Q: What does r2SCAN+U+rVV10 and HSE06 give for orthorhombic MnMoTeO6 (P21212)?
A: The electronic contribution to the dielectric constant is 4.33, the ε_ion is 12.8, the RI is 2.08, the Δn is 0.235, the sub-bandgap reflectance is 0.123 and the electronic polarizability is 15.1 Å³ per formula unit.

Task: estimate the r2SCAN and HSE06 result for tetragonal yttrium copper oxide (YCu2O4) (I41/a).
Answer: electronic contribution to the dielectric constant 5.83, ε_ion 5.57, RI 2.41, Δn 0.345, sub-bandgap reflectance 0.172 and electronic polarizability 11.2 Å³ per formula unit

Q: What does r²SCAN give for trigonal calcium silver aluminum fluoride (CaAgAlF6) (P-31c)?
A: The electronic contribution to the dielectric constant is 2.17, the RI is 1.47, the Δn is 0.030, the sub-bandgap reflectance is 0.036, the electronic polarizability is 8.34 Å³ per formula unit and the highest infrared-active longitudinal optical mode frequency is 663 cm-1.

Q: What does HSE give for rhombohedral magnesium nickel oxide (MgNiO2) (R-3m)?
A: The electronic contribution to the dielectric constant is 3.77, the RI is 1.94, the Δn is 0.029, the sub-bandgap reflectance is 0.103 and the electronic polarizability is 4.23 Å³ per formula unit.

Task: estimate the r2SCAN+U and HSE06 result for Cr2ReO6 (P42/mnm).
Answer: electronic contribution to the dielectric constant 6.76, ε_ion 8.91, RI 2.60, Δn 0.171, sub-bandgap reflectance 0.197 and electronic polarizability 14.5 Å³ per formula unit

Task: estimate the r2SCAN and r2SCAN+rVV10 result for monoclinic Ag2In2Te3S (C2).
Answer: electronic contribution to the dielectric constant 9.02, ε_ion 2.89, RI 3.00, Δn 0.052, sub-bandgap reflectance 0.251 and electronic polarizability 42.8 Å³ per formula unit

Q: What does HSE give for hexagonal calcium copper zinc phosphide (Ca2CuZn2P3) (P63/mmc)?
A: The electronic contribution to the dielectric constant is 9.32, the RI is 3.05, the Δn is 0.122, the sub-bandgap reflectance is 0.257 and the electronic polarizability is 26.3 Å³ per formula unit.

Task: estimate the HSE result for orthorhombic BaWO3F2 (Ama2).
Answer: electronic contribution to the dielectric constant 2.87, minimum optical phonon frequency at q = 0 22 cm-1 and highest zone-centre phonon wavenumber with the longitudinal-optical (LO) correction 990 cm-1